Simulation summary

compound & space group & case & functional & result \\
\hline
Nb2Ni3Rh3 & Pmmm & - & DFT (r2SCAN) & interband ε2 (0.5 eV) 28; interband ε2 (0.75 eV) 28; interband ε2 (1 eV) 42; interband ε2 (1.25 eV) 44; interband ε2 (1.5 eV) 46; interband ε2 (2 eV) 49 \\
La3AlSi2 & Pnma & - & DFT (r2SCAN) & volume 27.1 Å³/atom \\
Rb2Pb(SeO4)2 & R-3m & holes & HSE06+SOC & highest power factor over relaxation time (300 K) 17 ×10¹⁰ W/(m K² s); highest power factor over relaxation time (600 K) 26 ×10¹⁰ W/(m K² s); highest power factor over relaxation time (900 K) 29 ×10¹⁰ W/(m K² s) \\
CdZn4Te4Se & Imm2 & selenium monovacancy (V_Se), growth conditions giving the lowest defect formation energy & r2SCAN+rVV10 with HSE06 band edges & formation energy with Fermi level in mid gap 1.45 eV \\